At the DFT (LDA) level, orthorhombic iron diselenide (+2% uniaxial strain along [001], other dimensions held) shows a ΔE vs. the undeformed cell of 5.002 meV per atom and a uniaxial stress (+ tensile, − compressive) of 5.360 GPa. According to hybrid DFT (HSE06), RbBF₄ (rubidium fluoroborate) (I4₁/amd, #141) has a calculated band gap of 10.23 eV.